crystal	symmetry	functional	remark	result
WTe2	P-6m2	HSE06+SOC	-	thermoelectric power of the undoped crystal parallel to the a axis at 600 K -21 uV/K; thermoelectric power of the undoped crystal parallel to the a axis at 900 K -48 uV/K
spinel magnesium scandium selenide	-	r2SCAN+SOC	-	undoped Seebeck coefficient at 900 K -99 uV/K
scrutinyite (lead(IV) oxide)	-	r2SCAN+SOC	The undoped crystal's own electrons and holes change the coefficient by 10 μV/K or more up to 10²¹ per cm³ at 300 K, up to 10²¹ at 600 K and up to 10²¹ at 900 K, and the second set's often at heavier doping and lower temperature too. Those values, of which some even have their sign reversed, hang on the overlap, and on giving electrons and holes the same relaxation time. r2SCAN can close a real gap	thermoelectric power of the undoped crystal parallel to the a axis at 300 K -54 uV/K; thermoelectric power of the undoped crystal parallel to the a axis at 600 K -57 uV/K; thermoelectric power of the undoped crystal parallel to the a axis at 900 K -60 uV/K; undoped b-axis Seebeck coefficient at 300 K -22 uV/K; undoped b-axis Seebeck coefficient at 600 K -49 uV/K; undoped b-axis Seebeck coefficient at 900 K -60 uV/K
BiSr₃N	No. 221	HSE06+SOC	-	undoped Seebeck coefficient at 300 K 264 uV/K; undoped Seebeck coefficient at 600 K 116 uV/K; undoped Seebeck coefficient at 900 K 52 uV/K
Au₃GeP₇	No. 11	r2SCAN+SOC	The undoped crystal's own electrons and holes change the coefficient by 10 μV/K or more up to 10²⁰ per cm³ at 300 K, up to 10²¹ at 600 K and up to 10²¹ at 900 K, and the second set's often at heavier doping and lower temperature too. Those values hang on the overlap, and on giving electrons and holes the same relaxation time. r2SCAN can close a real gap. HSE06 gives these bands no gap	intrinsic Seebeck coefficient along the least conductive principal axis at 300 K 30 uV/K; intrinsic Seebeck coefficient along the least conductive principal axis at 600 K 37 uV/K; intrinsic Seebeck coefficient along the least conductive principal axis at 900 K 36 uV/K
MgCu₂SiSe₂S₂	No. 5	r2SCAN+SOC	-	Seebeck coefficient S of the undoped material in its most conductive direction at 900 K -640 uV/K; thermopower S at 900 K (undoped, direction of second-highest electrical conductivity) -642 uV/K; intrinsic Seebeck coefficient along the least conductive principal axis at 900 K -732 uV/K
Bi₂SeS₂	No. 166	HSE06+SOC	-	undoped Seebeck coefficient at 300 K -591 uV/K; undoped Seebeck coefficient at 600 K -256 uV/K; undoped Seebeck coefficient at 900 K -163 uV/K
Ba4O3	P-43m	HSE06+SOC	-	undoped Seebeck coefficient at 300 K -236 uV/K; undoped Seebeck coefficient at 600 K -118 uV/K; undoped Seebeck coefficient at 900 K -66 uV/K
P₂TeSe₆	No. 146	HSE06+SOC	-	undoped Seebeck coefficient at 900 K 318 uV/K
Ga₂Ag₂TeS₃	No. 5	r2SCAN+SOC	-	undoped Seebeck coefficient at 900 K -630 uV/K
Sb₂TeS₂	No. 166	HSE06+SOC	-	undoped Seebeck coefficient at 600 K -363 uV/K; undoped Seebeck coefficient at 900 K -225 uV/K
SnZnAsP	No. 24	HSE06+SOC	-	undoped Seebeck coefficient at 600 K -627 uV/K; undoped Seebeck coefficient at 900 K -378 uV/K